Computed values

| Crystal | Symmetry | Theory | Result |
|---|---|---|---|
| NiAlO(AsO4) | P-1 | r2SCAN+U | cell volume V 331.8 Å³; number of atoms in the cell 32 |
| ordered RuGe0.25Si0.75 | R3, no. 146 | PET-OMAD-S (machine-learned potential) | unit cell volume (hexagonal axes, 24 atoms) 316.1 Å³ |
| CdSiF6 | R-3 | r2SCAN+rVV10 | cell volume V (hexagonal axes) 624.0 Å³; number of atoms in the cell 48; volume per atom 13.00 Å³ |
| AuBa2Mg | P4/mmm, no. 123 | PET-OMat-S (machine-learned potential) | unit cell volume (4 atoms) 147.5 Å³ |